Simulation summary

LaScN2 (P4/mmm) by AM05 => volume of the conventional unit cell (Z = 1) 60.61 Å³
MgRh$_{2}$Bi$_{4}$ (R$\bar{3}$m) by r2SCAN+rVV10 => volume of the unit cell (hexagonal axes) 505.3 Å³, number of atoms in the cell 21
Rb6Tl3As2P (C2) by vdW-DF3-opt1 => conventional cell volume (Z = 2) 903.2 Å³, volume per atom 37.63 Å³
GaAl$_{2}$CrVSiO$_{12}$ (P$\bar{1}$) by r²SCAN => conventional cell volume (Z = 2) 415.4 Å³
LiBaF3 (Pm-3m) by GGA-PBE => unit cell volume (Z = 1) 65.70 Å³
NaLaSn$_{2}$O$_{6}$ (P4/mmm) by GGA-PBE => volume of the unit cell (10 atoms) 136.4 Å³
Pd$_{2}$AuTl (P4$_{2}$/mmc) by r²SCAN => cell volume 279.2 Å³, number of formula units Z 4
K2CuCl3 (I4/mmm) by HSE => unit cell volume 332.0 Å³, number of atoms in the cell 12
Bi$_{2}$Se (P$\bar{3}$m1) by PBE+D3(BJ) => unit cell volume (Z = 4) 362.9 Å³
BaLa$_{3}$W$_{3}$ReN$_{12}$ (R3) by r²SCAN => volume of the unit cell (hexagonal axes, 60 atoms) 794.4 Å³
In$_{2}$N (R$\bar{3}$m) by r2SCAN+D3(BJ) => volume of the conventional unit cell (hexagonal axes) 306.4 Å³, number of atoms in the cell 18
LiMgPtAs (F-43m) by MACE-MPA-0 (machine-learned potential) => cell volume 251.5 Å³, number of formula units Z 4
clinopyroxene ZnSiO3 (C2/c) by r²SCAN => unit cell volume (40 atoms) 443.2 Å³, volume per atom 11.08 Å³
Sn3S2Se (P-3m1) by MACE-MPA-0 (machine-learned potential) => cell volume V 156.0 Å³, number of atoms in the cell 6
CrMnGaC (P$\bar{3}$m1) by r²SCAN => unit cell volume (8 atoms) 90.56 Å³
L21 Ni$_{2}$VAl by r²SCAN => unit cell volume 189.9 Å³, number of formula units Z 4
Na$_{2}$LiTi$_{3}$As$_{3}$ (P6$_{3}$/mcm) by r²SCAN => volume of the conventional unit cell (18 atoms) 314.6 Å³, volume per atom 17.48 Å³
Li$_{8}$Sr$_{3}$Ca$_{3}$Si$_{4}$N$_{12}$ (P1) by r²SCAN => unit cell volume 368.1 Å³, number of formula units Z 1
Li$_{4}$WO$_{5}$ (P$\bar{1}$) by r²SCAN => cell volume V (Z = 2) 176.8 Å³, volume per atom 8.840 Å³
tetragonal lanthanum dicarbide (I4/mmm) by HSE => unit cell volume 101.7 Å³, number of formula units Z 2, volume per atom 16.95 Å³
ZrCo$_{2}$Be (R$\bar{3}$m) by GGA-PBE => volume of the conventional unit cell (hexagonal axes) 160.1 Å³, number of formula units Z 3, volume per atom 13.34 Å³
Ba2CaMnSe4 (P4/mmm) by r²SCAN => unit cell volume 249.4 Å³, number of formula units Z 1
La$_{3}$Y$_{13}$ (Amm2) by r²SCAN => cell volume V (Z = 2) 1108 Å³
B$_{2}$NP (Pmn2$_{1}$) by r²SCAN => unit cell volume 69.25 Å³, number of atoms in the cell 8, volume per atom 8.656 Å³